Calculated properties

We ran r2SCAN on BaSrSn (space group No. 216) and found that its NN Ba–Sn separation is 3.57 angstrom and its NN Sr–Sn separation is 3.57 angstrom.
We ran r2SCAN on Sc2MgIr4Ga (space group No. 123) and found that its L* is 80, its a* (CIELAB colour) is 0.00, its CIELAB yellow-blue coordinate b* is 16 and its CIELAB chroma C* is 16.
We ran PBEsol on Ga4AlBN4Bi2 (space group No. 8) and found that its theoretical E_g is 0.00 eV.
We ran PBEsol on TaAlSi (space group No. 11) ((010) plane strained biaxially by +1.5%, remaining dimensions unchanged) and found that its density of states within about 0.4 eV of the Fermi energy is 0.389 states/eV per atom, its strain energy is 6.630 meV atom⁻¹ and its avg. in-plane stress (+ = tension) is 4.672 GPa.